Within r2SCAN shifted to the HSE06 gap+SOC, rhombohedral BaPb4Cl10 (R-3m, rhombohedral) is found to have a refractive index n (λ → ∞) of 2.05, a high-frequency relative permittivity of 4.20, an index of refraction n for 589 nm light of 2.13, an optical anisotropy Δn in the long-wavelength limit of 0.002, a birefringence value (Δn) at λ = 589 nm of 0.001 and an Abbe value of 19.

Within r2SCAN, Cu_i at the AlAs/GaAs(001) heterointerface (impurity sheet density 0.78×10¹⁴ cm⁻²) is found to have a ΔE_seg (GaAs bulk → interface) of -0.10 eV and a ΔE_seg (AlAs bulk → interface) of 0.01 eV.

Within r2SCAN, orthorhombic YGa2Al (Cmcm, orthorhombic) is found to have a formation enthalpy of -0.50 eV per atom.

hexagonal ordered Hg0.5Zn0.5Te (P63mc, hexagonal) was studied in PBEsol, where its bulk modulus K equals 45 GPa.

Within r2SCAN+rVV10, C13H15N3O8 (P-1) is found to have a conduction-band effective mass at 19° from the a axis of 9.4 m₀.

Within PBEsol+DMFT, WV2S2Se4 (Cm) is found to have a largest paramagnetic-state d-shell local moment at long times of 0.418 Bohr magnetons, an instantaneous d-shell moment (maximum over sites) of 1.826 Bohr magnetons and a m*/m_band of 1.359.

Within r2SCAN, orthorhombic LaCoCuAl5 (Imm2, orthorhombic) is found to have a reflectance (λ = 450 nm) of 58 %, a reflectance (λ = 550 nm) of 57 %, a reflectance (λ = 633 nm) of 54 % and a reflectance (λ = 650 nm) of 53 %.

K2Al2P2S (C2/m) was studied in PET-OMat-S (machine-learned potential), where its bulk modulus K equals 32 GPa.

monoclinic LiCrHfSe4 (P2/m, monoclinic) was studied in r2SCAN, where its antiferromagnetic transition temperature equals 56 K, its T_MFA equals 111 K, its paramagnetic Curie–Weiss temperature equals 42 K, its total magnon bandwidth W_mag equals 37 meV, its maximum spin-wave velocity equals 5.6 km/s and its spin-wave velocity along the slowest direction equals 1.5 km/s.

triclinic Cs2Hg3Sn2S8 (P-1, triclinic) was studied in r2SCAN+rVV10, where its C45 equals -1.0 GPa, its C46 equals 0.6 GPa and its C56 equals -0.9 GPa.

tetragonal Ca7LaCo8N8 (I-4m2, tetragonal) was studied in r2SCAN, where its mass per unit volume equals 4.58 g/cm^3, its energy relative to competing phases equals 24 meV atom⁻¹, its atomisation energy per atom equals 4.67 eV per atom and its total DOS at the Fermi energy equals 0.29 per eV per atom.

Within r2SCAN shifted to the HSE06 gap, tetragonal SrCa2Ti2O7 (I4/mmm, tetragonal) is found to have a direct optical absorption onset E_onset at 1 μm⁻¹ of 4.24 eV, a calculated absorption edge offset above E_g of 0.89 eV, a direct optical absorption onset E_onset at 10 μm⁻¹ of 4.50 eV, an α at 589 nm (direct transitions only) of 0.00 per μm and an ideal PCE at 0.5 μm absorber thickness (direct transitions only) of 0.1 %.

Within r2SCAN+rVV10, monoclinic SrLa5Se6 (C2/m, monoclinic) is found to have an occupation n_5d per La atom of 2.1, an occupation n_4f per La atom of 0.2, a centroid of the occupied La 4f PDOS (E_F = 0) of -2.41 eV, an occupation n_4p per Se atom of 4.6 and a centroid of the occupied Se 4p PDOS (E_F = 0) of -4.41 eV.

ZnFeCrO4 spinel (Imma, orthorhombic) was studied in HSE06, where its calculated direct band gap equals 2.61 eV.

trigonal Sr2Zn2O2TeS (P3m1, trigonal) was studied in r2SCAN+SOC (remark: The undoped crystal's own electrons and holes change the coefficient by 10 μV/K or more up to 10¹⁸ per cm³ at 900 K, and the second set's often at heavier doping and lower temperature too. Those values hang on the gap, and on giving electrons and holes the same relaxation time. r2SCAN usually makes a gap too narrow. HSE06 gives these bands a gap of 1.30 eV), where its Seebeck coefficient along a at zero doping and T = 600 K equals -33 μV/K, its Seebeck coefficient along a at zero doping and T = 900 K equals -59 μV/K, its undoped c-axis Seebeck coefficient at 600 K equals -847 μV/K and its undoped c-axis Seebeck coefficient at 900 K equals -596 μV/K.

Within r2SCAN, the (011) facet of orthorhombic Mn3FeGe2 (Ibam, orthorhombic) is found to have a surface energy γ of 1.21 J/m2.

A native H interstitial in hexagonal LiMg2RuH7 (P63/mmc, hexagonal) was studied in r2SCAN with HSE06 band edges, where its (+1/-1) level relative to the valence band maximum equals 3.05 eV and its (+1/-1) level's depth below the conduction band minimum equals 1.50 eV.

monoclinic CuCoTe4 (C2/m, monoclinic) was studied in r2SCAN, where its CIE 1976 lightness equals 82, its a* value equals -1, its b* equals 3 and its colour coordinate C* (CIELAB) equals 4.

Cl replacing O in orthorhombic Mg2OSe (Pmmn, orthorhombic) was studied in r2SCAN with HSE06 band edges, where its (+1/0) level relative to the valence band maximum equals 3.55 eV and its (+1/0) level's depth below the conduction band minimum equals 0.02 eV.

Within PET-OMAD-S (machine-learned potential), tetragonal ordered Sn0.5Ge0.5Se2 (P-42c, tetragonal) is found to have a bulk modulus K of 22 GPa.

Within r2SCAN+U+rVV10, rhombohedral InVF2 (R-3m, rhombohedral) is found to have a C11 of 80.5 GPa, a C12 of 36.9 GPa, a C13 of 14.2 GPa, a C33 of 21.8 GPa, a C44 of 0.5 GPa and a C14 of -0.2 GPa.

orthorhombic CaSn4Te5 (Imm2, orthorhombic) (temperature: 600, bands: hse06, carriers: holes, doping: 19) was studied in perturbation theory (r2SCAN), where its electronic relative permittivity ε_el provided to AMSET equals 34.0.

AlSiTe (R-3m) (at 300 K) was studied in r2SCAN+rVV10, where its ω at 50% κ_ph accumulation equals 59 cm-1 and its ω at 90% κ_ph accumulation equals 168 cm-1.

Conduction electrons in tetragonal Ba2TiSe2S2 (I4/mmm, tetragonal) was studied in HSE06+SOC, where its max. power factor/τ (T = 300 K) equals 6.8 ×10¹⁰ W/(m K² s), its max. power factor/τ (T = 600 K) equals 13 ×10¹⁰ W/(m K² s) and its max. power factor/τ (T = 900 K) equals 17 ×10¹⁰ W/(m K² s).